[r2SCAN+rVV10 with HSE06 band edges] ZrS3 (space group Cmcm), interstitial H (remark: further charges may be stable): zero phonon line (hole capture at charge -1) = 0.95 eV, relaxation energy (hole capture at charge -1) = 0.47 eV, classical barrier to nonradiative capture (hole capture at charge -1) = 0.12 eV, emission peak if radiative (hole capture at charge -1) = 0.48 eV
[r2SCAN with HSE06 band edges] Er3CuSnS7 (space group P63), Er vacancy (remark: further charges may be stable): zero phonon line (electron capture at charge -2) = 1.15 eV, relaxation energy (electron capture at charge -2) = 0.43 eV, mean phonon energy (electron capture at charge -2) = 23 meV, lower bound on the Huang Rhys factor (electron capture at charge -2) = 18.7, classical barrier to nonradiative capture (electron capture at charge -2) = 0.31 eV, emission peak if radiative (electron capture at charge -2) = 0.73 eV
[r2SCAN with HSE06 band edges] celestine (SrSO₄) (space group Pnma, no. 62), O self-interstitial: zero phonon line (electron capture at charge 0) = 4.37 eV, relaxation energy (electron capture at charge 0) = 4.39 eV
[DD-RSH-CAM] hexagonal BN, Ca on the B site: zero phonon line (electron capture at charge 0) = 3.73 eV, relaxation energy (electron capture at charge 0) = 0.80 eV, emission peak if radiative (electron capture at charge 0) = 2.93 eV, emission width at 300 K (electron capture at charge 0) = 0.75 eV